According to r2SCAN meta-GGA, Y2Ta3Si4 (P21/c) has a volume of the unit cell of 319.7 Å³ and a number of atoms in the cell of 18.

According to EAM (force field), NiCuAl2 (Fm-3m) has a volume of the unit cell (Z = 4) of 218.5 Å³.

According to r2SCAN meta-GGA, BaBiCuTe3 (Cmcm) has a volume of the unit cell of 776.1 Å³ and a number of atoms in the cell of 24.

According to r2SCAN+rVV10, BaLu2Te4 (Pnma) has a volume of the unit cell (28 atoms) of 949.2 Å³ and a volume per atom of 33.90 Å³.

According to DFT (PBE), titanium mononitride (TiN) has a volume of the unit cell of 76.83 Å³, a number of formula units Z of 4 and a volume per atom of 9.604 Å³.

At the r2SCAN meta-GGA level, ordered Ta0.625Nb0.375Co (Cm) shows a volume of the unit cell of 451.6 Å³ and a number of atoms in the cell of 32.

According to GFN1-xTB (tight binding), SiGe (P-3m1) has a volume of the unit cell of 92.21 Å³ and a number of formula units Z of 2.

At the DFT (PBEsol) level, MoSi (P213) shows a volume of the unit cell of 113.2 Å³, a number of formula units Z of 4 and a volume per atom of 14.14 Å³.

At the r2SCAN meta-GGA level, NbAu3 (P4/mmm) shows a volume of the unit cell (Z = 1) of 69.96 Å³.

At the r2SCAN meta-GGA level, MnFe2PtN (P4/mmm) shows a volume of the unit cell of 59.00 Å³ and a number of atoms in the cell of 5.

According to DFT (PBEsol), Tc3Si2Te6 (P-31c) has a volume of the unit cell of 501.3 Å³, a number of formula units Z of 2 and a volume per atom of 22.78 Å³.

At the r2SCAN+rVV10 level, K3Cu2HgCl9 (C2/m) shows a volume of the unit cell (Z = 2) of 714.9 Å³ and a volume per atom of 23.83 Å³.

According to r2SCAN meta-GGA, Nd2BiO (P4/nmm) has a volume of the unit cell of 199.8 Å³ and a number of atoms in the cell of 8.

At the r2SCAN meta-GGA level, CaZrN2 (I41/amd) shows a volume of the unit cell of 210.6 Å³, a number of formula units Z of 4 and a volume per atom of 13.16 Å³.

At the r2SCAN+rVV10 level, molybdenum(VI) oxide (MoO3) (Pmc21) shows a volume of the unit cell of 112.8 Å³ and a number of formula units Z of 2.

According to MACE-MPA-0+D3(BJ) (machine-learned potential), Zn4GeSi3P8 (P-4) has a volume of the unit cell of 306.8 Å³ and a number of formula units Z of 1.